{"formula": "PtPdNiAl", "sg": "Pmmm, orthorhombic", "xc": "PBEsol+DMFT", "electronic heat capacity coefficient γ [mJ/(mol K²)]": 19.144}